Calculated properties

With r²SCAN+rVV10, we obtain for RhPS4 (P-1, No. 2) a phonon contribution to the entropy (T = 50 K) of 15.0 J/(mol K), a phonon contribution to the entropy (T = 100 K) of 43.8 J/(mol K), a phonon contribution to the entropy (T = 200 K) of 103.2 J/(mol K), a phonon contribution to the entropy (T = 298 K) of 150.6 J/(mol K), a phonon contribution to the entropy (T = 600 K) of 245.4 J/(mol K) and a phonon contribution to the entropy (T = 1000 K) of 319.8 J/(mol K).
With r2SCAN, we obtain for dipotassium cyanurate (K2C3O3N3H) (Cmcm, No. 63) a phonon contribution to the entropy (T = 50 K) of 24 J/(mol K), a phonon contribution to the entropy (T = 100 K) of 73 J/(mol K), a phonon contribution to the entropy (T = 200 K) of 151 J/(mol K), a phonon contribution to the entropy (T = 298 K) of 210 J/(mol K), a phonon contribution to the entropy (T = 600 K) of 348 J/(mol K) and a phonon contribution to the entropy (T = 1000 K) of 474 J/(mol K).
Calculations on Ba3Sc2O5F2 (I4/mmm) with r2SCAN yield a phonon contribution to the entropy (T = 50 K) of 30 J/(mol K), a phonon contribution to the entropy (T = 100 K) of 98 J/(mol K), a phonon contribution to the entropy (T = 200 K) of 224 J/(mol K), a phonon contribution to the entropy (T = 298 K) of 319 J/(mol K), a phonon contribution to the entropy (T = 600 K) of 511 J/(mol K) and a phonon contribution to the entropy (T = 1000 K) of 660 J/(mol K).
Calculations on Rb2SnAs2 (Ibam, No. 72) with r²SCAN+rVV10 yield a phonon contribution to the entropy (T = 50 K) of 51.5 J/(mol K), a phonon contribution to the entropy (T = 100 K) of 111.0 J/(mol K), a phonon contribution to the entropy (T = 200 K) of 187.5 J/(mol K), a phonon contribution to the entropy (T = 298 K) of 235.5 J/(mol K), a phonon contribution to the entropy (T = 600 K) of 321.0 J/(mol K) and a phonon contribution to the entropy (T = 1000 K) of 384.5 J/(mol K).
Calculations on CaMgAg (Pnma, No. 62) with r2SCAN yield a phonon contribution to the entropy (T = 50 K) of 15.0 J/(mol K), a phonon contribution to the entropy (T = 100 K) of 44.1 J/(mol K), a phonon contribution to the entropy (T = 200 K) of 87.3 J/(mol K), a phonon contribution to the entropy (T = 298 K) of 115.2 J/(mol K), a phonon contribution to the entropy (T = 600 K) of 166.5 J/(mol K) and a phonon contribution to the entropy (T = 1000 K) of 204.6 J/(mol K).
With r²SCAN+rVV10, we obtain for BaCaMgBi2 (Cmc2_1, No. 36) a phonon contribution to the entropy (T = 50 K) of 42.5 J/(mol K), a phonon contribution to the entropy (T = 100 K) of 99.0 J/(mol K), a phonon contribution to the entropy (T = 200 K) of 173.5 J/(mol K), a phonon contribution to the entropy (T = 298 K) of 221.0 J/(mol K), a phonon contribution to the entropy (T = 600 K) of 306.5 J/(mol K) and a phonon contribution to the entropy (T = 1000 K) of 370.0 J/(mol K).
Calculations on monoclinic NaSbS2 (C2/c) with r2SCAN yield a phonon contribution to the entropy (T = 50 K) of 18.8 J/(mol K), a phonon contribution to the entropy (T = 100 K) of 52.4 J/(mol K), a phonon contribution to the entropy (T = 200 K) of 105.6 J/(mol K), a phonon contribution to the entropy (T = 298 K) of 142.0 J/(mol K), a phonon contribution to the entropy (T = 600 K) of 209.2 J/(mol K) and a phonon contribution to the entropy (T = 1000 K) of 259.6 J/(mol K).
Calculations on AgPN2 (I-42d, No. 122) with r2SCAN yield a phonon contribution to the entropy (T = 50 K) of 7.6 J/(mol K), a phonon contribution to the entropy (T = 100 K) of 22.8 J/(mol K), a phonon contribution to the entropy (T = 200 K) of 50.4 J/(mol K), a phonon contribution to the entropy (T = 298 K) of 73.6 J/(mol K), a phonon contribution to the entropy (T = 600 K) of 127.6 J/(mol K) and a phonon contribution to the entropy (T = 1000 K) of 174.0 J/(mol K).